Simulation summary

## monoclinic Bi₁₀Mo₃O₂₄ (space group C2, monoclinic)
r2SCAN results
elastic constant C46: 3.0 GPa

## Pt5ZnAl2 (space group Cmmm)
r2SCAN results
volumetric mass density: 15.70 g/cm^3
average distance from each atom to its closest neighbor: 2.632 Å
length of lattice vector a: 7.347 Å
length of lattice vector b: 7.988 Å
c-axis lattice parameter: 3.947 Å
⟨d⟩ from the Pt site to its 12 NNs: 2.746 Å

## 2H delafossite AgAlO₂, [0001] axis strained by +3%, remaining dimensions unchanged
PBEsol results
frequency of the lowest Γ-point optical mode (negative values denote imaginary frequencies): 60.16 cm⁻¹
mean electronic dielectric constant ε_∞: 6.100
n_∞ (orientational average): 2.470
n_e − n_o: -0.054

## cubic Sr₂AlRuO₆ (space group Fm3̄m, cubic), 99Ru Mössbauer spectrum
r2SCAN results
Ru IS vs. Ru metal: 0.04 mm/s
Ru Mössbauer quadrupole coupling constant e²qQ: -0.01 mm/s
V_zz at the Ru nucleus: -0.179 ×10²¹ V/m²
asymmetry parameter η of the Ru EFG tensor: 0.00

## rhombohedral Ca₃GeN₃ (space group R3̄, rhombohedral), T = 600 K
r2SCAN results
a-axis lattice thermal conductivity: 3.6 W/mK
phonon thermal conductivity along b: 3.6 W/mK
c-axis lattice thermal conductivity: 3.2 W/mK

## tetragonal NbRu₅Si₄ (space group P4/mmm, tetragonal)
r2SCAN results
Fermi-level density of states: 0.35 per eV per atom

## monoclinic RbTaSCl₄ (space group C2, monoclinic)
PBEsol results
shortest Cl–neighbor distance in the first coordination shell: 2.359 Å
d_max from Cl to its first coordination shell: 2.366 Å

## Cd9In14GeS32 (space group C2/m), (111) surface
r2SCAN results
remark: may be polar
surface energy σ: 0.52 J/m2

## orthorhombic Zr₃FeC (space group Cmcm, orthorhombic)
r²SCAN + SOC results
μ_orb of Fe (spins ∥ c): 0.046 μB
orbital moment per Fe atom (M ∥ a): 0.047 μB

## tetragonal NbPd₇ (space group I4/mmm, tetragonal)
r2SCAN results
niobium 4d density of states at the Fermi energy per eV per niobium atom: 0.56
palladium 4d density of states at the Fermi energy per eV per palladium atom: 0.31

## rhombohedral Ge₂V₃S₆ (space group R3̄, rhombohedral)
r2SCAN results
volumetric mass density: 3.95 g/cm^3
energy above the lowest-energy combination of other phases: 53 meV atom⁻¹
energy of cohesion: 4.48 eV per atom

## monoclinic LaAuInGa₂ (space group C2, monoclinic)
OFR2 results
density of states within about 0.4 eV of the Fermi energy: 0.311 states/eV per atom

## FeCo14Ir (space group Amm2)
r²SCAN + SOC results
magnetization due to electron spin: 1.89 T

## rhombohedral Ba₂TeS (space group R3̄m, rhombohedral), T = 600 K
r²SCAN+rVV10 results
third- to second-order force ratio F_3/F_2 in percent at classical thermal displacements: 28
percentage share of four-phonon interactions in the scattering of heat-conducting phonons: 15
100 × κ_C/(κ_P + κ_C): 7

## InW3O9 (space group P6mm), no spin
r2SCAN results
volume per atom: 13.9 A^3/atom

## NbBe12 (space group I4/mmm)
r2SCAN results
lightness in the CIE L*a*b* color space: 76
CIE a*: 2
CIELAB b*: 6
CIELAB chroma C*: 6

## amorphous Ti71Al29 oxide
r²SCAN+rVV10 results
remark: a learned potential made the glass
vibrational specific heat (harmonic, T = 500 K): 0.861 J/g·K
vibrational specific heat (harmonic, T = 600 K): 0.897 J/g·K

## Nb6PtSn (space group Pm-3)
r2SCAN results
net spin moment: 0.16 μ_B/atom

## Fm-3m NdTe(100) on P63/mmc MoSe2(0001)
r²SCAN+rVV10 results
minimum interfacial distance: 2.99 Å
interfacial dipole shift: -1.38 eV

## tetragonal LaAuIn₂ (space group I4/mmm, tetragonal)
r2SCAN results
average Bader volume per La atom: 22.2 Å3
average Bader volume per Au atom: 25.6 Å3
average Bader volume per In atom: 27.3 Å3

## cubic MgNbIrZn (space group F4̄3m, cubic)
HSE06 results
calculated minimum direct band gap: 1.00 eV
calculated E_g (with SOC): 0.39 eV
calculated minimum direct band gap with spin-orbit coupling: 0.96 eV

## cubic In₈IrO₈ (space group Fm3̄m, cubic)
r2SCAN results
D(E_F) with spin-orbit interaction: 0.41 per eV per atom

## hexagonal ZrCu₂Zn₃ (space group P6/mmm, hexagonal)
r2SCAN results
temperature coefficient of resistivity at 300 K: 0.35 % per K
electrical resistivity at 77 K: 5.1 μΩ·cm
8 nm wire resistivity at 300 K along the best of three axes: 29 μΩ·cm
current-weighted MFP at 300 K: 6.7 nm
Drude scattering time τ at 300 K: 9.1 fs
electronic part of the thermal conductivity at 300 K derived from the electrical resistivity via the W–F law: 29 W/mK

## monoclinic Cs₅Br₃I₂ (space group C2/m, monoclinic), selenium on the iodine site (Se_I), site fraction 1/6
DD-r²SCANH results
remark: doubtful
calculated widest gap in the density of states around E_F: 3.914 eV